According to Boltzmann equation in the hybrid HSE06, HfVO4 [C2/m] (remark: without scattering by spins) has a ratio of the best direction's lattice thermal conductivity to the worst's at 300 K by the Boltzmann equation in HSE06 of 1.90, a lattice thermal conductivity in its worst direction at 300 K by the Boltzmann equation in HSE06 of 5.48 W/(m K) and a mean lattice thermal conductivity in HSE06 at 300 K of 7.84 W/(m K).
According to r2SCAN, the Sr-Rh-Ag compound SrRhAg [Imma, orthorhombic] has a mean Bader basin volume (Sr) of 18.1 Å³, a mean Bader basin volume (Rh) of 23.2 Å³ and a mean Bader basin volume (Ag) of 21.2 Å³.
At the r2SCAN+rVV10 level, C₈H₁₁Cl₂CuN₂ [P1̄, triclinic] shows a bulk modulus of 18 GPa.
According to HSE06 with spin–orbit coupling, free holes in BiOSe [I4/mmm, tetragonal] has a Seebeck coefficient at 600 K (doping 1e+18 per cm³) of 737 μV/K, a Seebeck coefficient at 600 K (doping 1e+19 per cm³) of 544 μV/K, a Seebeck coefficient at 600 K (doping 1e+20 per cm³) of 346 μV/K and a Seebeck coefficient at 600 K (doping 1e+21 per cm³) of 149 μV/K.
According to r2SCAN, the La-Ni-Ir compound La₃Ni₂Ir₇ [R3̄m, rhombohedral] has a mean Bader basin volume (La) of 18.8 Å³, a mean Bader basin volume (Ni) of 11.4 Å³ and a mean Bader basin volume (Ir) of 19.0 Å³.
According to r2SCAN+rVV10, Bi₂O₂Se(101) (I4/mmm) with a CoSi₂(111) (Fm3̄m) overlayer (remark: this method failed a lab check: work of separation) has a work of separation of 0.941 J/m².
According to TASK, CuAu-ordered GaAlAs2 [P-4m2] has a computed excess of the least direct gap over the band gap in TASK of 0.17 eV.
According to r2SCAN, the Mn-Fe compound Mn₂Fe [P6̄2m, hexagonal] has an absorption of a small sphere in water (400 to 700 nm) of 16 μm²/μm³ and an absorption of a small sphere in water (700 to 1350 nm) of 4.3 μm²/μm³.
At the r2SCAN+rVV10 with HSE06 band edges level, Cd(Mg) in magnesium cadmium sulfide MgCd₃S₄ [P4̄3m, cubic] (defect formation energy minimized over growth conditions) shows a formation energy with Fermi level at valence band top (charge +2) of 0.45 eV and a formation energy with Fermi level at valence band top (charge 0) of -0.07 eV.
According to r2SCAN, LiHo₃Ge₂O₈F₂ [C2/c, monoclinic] (temp. 300 K) has a lattice thermal conductivity (a) of 2.6 W/(m K), a lattice thermal conductivity (b) of 2.6 W/(m K) and a lattice thermal conductivity (c) of 2.8 W/(m K).
At the r2SCAN level, the bismuth magnesium scandium oxide BiMgSc₂O₆ [R3, rhombohedral] shows an energy above hull of 98 meV/atom, a cohesive energy of 5.67 eV/atom, a density of 5.68 g/cm³ and a formation energy with spin-orbit coupling of -2.710 eV/atom.
According to HSE06 with spin–orbit coupling, Li2IrGa [F-43m] has a undoped conductivity over relaxation time (300 K) of 920 ×10¹⁸ per Ω m s, a undoped conductivity over relaxation time (600 K) of 920 ×10¹⁸ per Ω m s and a undoped conductivity over relaxation time (900 K) of 910 ×10¹⁸ per Ω m s.
At the r2SCAN level, CdGa4P4S [R3m] (at 300 K) shows a median speed (heat carriers along the worst direction) of 2.6 km/s and a median lifetime (heat carriers along the worst direction) of 110 ps.
At the r2SCAN level, Cu2Ga2TeS3 [C2] (at 600 K) shows a frequency below which heat is carried (50%) of 36 cm-1 and a frequency below which heat is carried (90%) of 61 cm-1.
At the r2SCAN level, the niobium cobalt phosphide NbCoP [Pnma, orthorhombic] shows a magnetisation of 0.23 T and a spin polarisation at Fermi level of 17 %.
According to r2SCAN with spin–orbit coupling, electrons in CsAs3O8 [C2/c] has a Seebeck coefficient at 900 K (doping 1e+18 per cm³) of -552 μV/K, a Seebeck coefficient at 900 K (doping 1e+19 per cm³) of -355 μV/K and a Seebeck coefficient at 900 K (doping 1e+20 per cm³) of -172 μV/K.